Simulation summary

At the r²SCAN level, VGaSi2 in P4/nmm, no. 129 shows a unit-cell volume of 121.4 Å³ and a number of formula units Z of 2.

According to PET-MAD-S 1.6 (machine-learned potential), Sn5Pb3Si2 in Cm, no. 8 has a cell volume V (20 atoms) of 672.7 Å³.

According to HSE, RaAuSeF in P4/nmm, no. 129 has a volume of the unit cell (Z = 2) of 188.3 Å³.

At the HSE level, Hg2SiS4 in I-42m, no. 121 shows a volume of the unit cell of 350.4 Å³ and a number of atoms in the cell of 14.

At the GGA-PBEsol level, IrCuGaAl in Cmme shows a unit-cell volume (Z = 4) of 212.9 Å³ and a volume per atom of 13.31 Å³.

At the GGA-PBEsol level, InGa4As3Sb2 in R3m, no. 160 shows a conventional cell volume (hexagonal axes) of 784.4 Å³, a number of formula units Z of 3 and a volume per atom of 26.15 Å³.

At the r2SCAN+rVV10 level, SrIr2P2 in Pnma, no. 62 shows a volume of the conventional unit cell (Z = 4) of 335.8 Å³.

According to GGA-PBEsol, AlZr3Ti2 in P4/mmm, no. 123 has a volume of the conventional unit cell (Z = 1) of 116.0 Å³.

At the r²SCAN level, Ca5Si2N6 in C2/c, no. 15 shows a unit cell volume of 737.4 Å³ and a number of formula units Z of 4.

According to r²SCAN, AgAsS2 in Cc has a unit cell volume of 343.0 Å³ and a number of atoms in the cell of 16.

According to OFR2, TaCo2 in Fd-3m, no. 227 has a unit cell volume of 292.7 Å³ and a number of formula units Z of 8.

According to PBE0, Zn2ScNO2 in Cmc2_1, no. 36 has a unit cell volume of 300.5 Å³, a number of atoms in the cell of 24 and a volume per atom of 12.52 Å³.